crystal; space group; theory; me* [m_0]
tetragonal NaLi₂US₄ (sodium lithium uranium sulfide); #119; DFT (r2SCAN); 6.10